formula  symmetry  system  method  remark  result
NbNi3  P63/mmc  -  GGA-PBEsol  -  electronic density of states near the Fermi level (within about 0.2 eV) 0.556 states/eV per atom; ΔE relative to P21/m 12.24 meV/atom
rhombohedral Ga$_{2}$Y$_{2}$Se  R-3m  (0001) plane strained biaxially by +1.5%  MGGAC  -  electronic density of states near the Fermi level (within about 0.2 eV) 0.207 states/eV per atom
Ta4Mo2C3  P3m1  -  r²SCAN  -  electronic density of states near the Fermi level (within about 0.2 eV) 0.331 states/eV per atom
tetragonal Fe$_{2}$C  I4/mcm  at p = 4 GPa  DFT-LDA  -  electronic density of states near the Fermi level (within about 0.2 eV) 1.016 states/eV per atom; electron spin polarization in an energy window around E$_{F}$ -20.34 %; maximum site-projected spin moment 1.478 μ_B
MgSn2Se3  P-3m1  -  TPSS  -  electronic density of states near the Fermi level (within about 0.2 eV) 0.031 states/eV per atom
alpha-Sn  Fd-3m  +1.6% uniaxial strain along [001]  rSCAN  -  electronic density of states near the Fermi level (within about 0.2 eV) 0.033 states/eV per atom
SrPd5Ga2  Immm  -2.4% biaxial strain in the (100) plane  r²SCAN  -  electronic density of states near the Fermi level (within about 0.2 eV) 0.271 states/eV per atom; strain energy per atom 12.48 meV/atom; ⟨σ$_{∥}$⟩ (tension positive) -4.812 GPa
tetragonal Cu$_{2}$RhSc  P4/mmm  -  TPSS  -  electronic density of states near the Fermi level (within about 0.2 eV) 0.194 states/eV per atom
hexagonal Al$_{3}$Ni$_{2}$La  P6/mmm  -  MS-PBEl  -  electronic density of states near the Fermi level (within about 0.2 eV) 0.654 states/eV per atom
monoclinic ordered AgBr$_{0.5}$Cl$_{1.5}$  Pm  freestanding sheet, 2L  rVV10  -  electronic density of states near the Fermi level (within about 0.2 eV) 0.746 states/eV per atom
trigonal Ta$_{3}$HfCN$_{3}$  P3m1  -  r²SCAN-L  -  electronic density of states near the Fermi level (within about 0.2 eV) 0.373 states/eV per atom
cubic RhPtScMg  F-43m  -  optPBE-vdW  doubtful  electronic density of states near the Fermi level (within about 0.2 eV) 0.477 states/eV per atom
tetragonal Rh$_{4}$SrP$_{3}$  P4/mmm  -  GGA-PBEsol  -  electronic density of states near the Fermi level (within about 0.2 eV) 0.351 states/eV per atom
trigonal PbZnTeO$_{6}$  P312  -  r²SCAN  -  electronic density of states near the Fermi level (within about 0.2 eV) 0.227 states/eV per atom
Mo2GeSi3  P4mm  -  r²SCAN+SOC  -  electronic density of states near the Fermi level (within about 0.2 eV) 0.074 states/eV per atom
rhombohedral TaTe$_{2}$  R3m  -  r²SCAN+rVV10  -  electronic density of states near the Fermi level (within about 0.2 eV) 0.850 states/eV per atom; mean Fermi speed 2.769 10⁵ m/s